| Formula | Space group | Functional | Remark | Result | measured |
|---|---|---|---|---|---|
| α-tellurium dioxide | P4₁2₁2, No. 92 | r²SCAN | signs depend on the cell's orientation | piezoelectric strain coefficient (d14) 9.4 pC/N | piezoelectric coefficient d14 8.13 pC/N (paratellurite) |
| B₂BiCaGaO₇ | Cmm2, No. 35 | r²SCAN | signs depend on the cell's orientation | piezoelectric strain coefficient (d15) -12.8 pC/N; piezoelectric strain coefficient (d24) 1.0 pC/N; piezoelectric strain coefficient (d31) 1.7 pC/N; piezoelectric strain coefficient (d32) -1.1 pC/N; piezoelectric strain coefficient (d33) -0.8 pC/N | - |
| Ag₂IF·H₂O | P2₁, No. 4 | r2SCAN+rVV10 and r2SCAN | signs depend on the cell's orientation | piezoelectric strain coefficient (d34) 7.3 pC/N; piezoelectric strain coefficient (d36) 6.1 pC/N | - |
| CrO₆PtSb | P4₂nm, No. 102 | r2SCAN+U and PBEsol+U | signs depend on the cell's orientation | piezoelectric strain coefficient (d15) -0.7 pC/N; piezoelectric strain coefficient (d31) -0.2 pC/N; piezoelectric strain coefficient (d33) 0.3 pC/N | - |
| Lu₃Y₁₃O₂₄ (lutetium yttrium oxide) | P1, No. 1 | r²SCAN | signs depend on the cell's orientation | piezoelectric strain coefficient (d21) 0.0 pC/N; piezoelectric strain coefficient (d22) -0.1 pC/N; piezoelectric strain coefficient (d23) 0.1 pC/N; piezoelectric strain coefficient (d24) 0.1 pC/N; piezoelectric strain coefficient (d25) 0.1 pC/N; piezoelectric strain coefficient (d26) 0.1 pC/N | - |
| CdZn₂Te₃ (cadmium zinc telluride) | Cc, No. 9 | r2SCAN+rVV10 and r2SCAN | signs depend on the cell's orientation | piezoelectric strain coefficient (d11) -0.2 pC/N; piezoelectric strain coefficient (d12) 0.2 pC/N; piezoelectric strain coefficient (d13) 0.1 pC/N; piezoelectric strain coefficient (d15) 0.1 pC/N; piezoelectric strain coefficient (d24) -0.3 pC/N; piezoelectric strain coefficient (d26) 0.5 pC/N | - |
| Ba3B2N4 | P212121 | r²SCAN | signs depend on the cell's orientation | piezoelectric strain coefficient (d14) -6.0 pC/N; piezoelectric strain coefficient (d25) -6.5 pC/N; piezoelectric strain coefficient (d36) -9.4 pC/N | - |
| Sr₆Ni₅O₁₅ (strontium nickel oxide) | R32, No. 155 | r2SCAN+U and HSE06 | signs depend on the cell's orientation | piezoelectric strain coefficient (d11) -1.1 pC/N; piezoelectric strain coefficient (d14) -3.0 pC/N | - |
| CaY₂ZrO₆ (calcium yttrium zirconium oxide) | R3, No. 146 | r²SCAN | signs depend on the cell's orientation | piezoelectric strain coefficient (d11) -0.9 pC/N; piezoelectric strain coefficient (d14) 1.4 pC/N; piezoelectric strain coefficient (d15) -2.7 pC/N; piezoelectric strain coefficient (d22) -0.3 pC/N; piezoelectric strain coefficient (d31) 0.0 pC/N; piezoelectric strain coefficient (d33) -3.6 pC/N | - |
| BiMg₂GaO₆ (bismuth magnesium gallium oxide) | R3, No. 146 | r²SCAN | signs depend on the cell's orientation | piezoelectric strain coefficient (d11) -0.4 pC/N; piezoelectric strain coefficient (d14) -0.1 pC/N; piezoelectric strain coefficient (d15) -4.9 pC/N; piezoelectric strain coefficient (d22) -1.4 pC/N; piezoelectric strain coefficient (d31) 0.4 pC/N; piezoelectric strain coefficient (d33) -0.2 pC/N | - |
| half-Heusler ErPtSb | - | r²SCAN | signs depend on the cell's orientation | piezoelectric strain coefficient (d14) 6.1 pC/N | - |
| BaSrMgP₂ (barium strontium magnesium phosphide) | Cmc2₁, No. 36 | r2SCAN+rVV10 and r2SCAN | signs depend on the cell's orientation | piezoelectric strain coefficient (d15) 1.3 pC/N; piezoelectric strain coefficient (d24) 11.4 pC/N; piezoelectric strain coefficient (d31) -0.1 pC/N; piezoelectric strain coefficient (d32) 11.6 pC/N; piezoelectric strain coefficient (d33) -15.9 pC/N | - |